Computed values

| formula | symmetry | theory | unit cell volume (16 atoms) [Å³] | volume per atom [Å³] |
|---|---|---|---|---|
| tetragonal La1 Mg1 O5 Ta1 | P4/nmm, No. 129 | r²SCAN | 246.7 | 15.42 |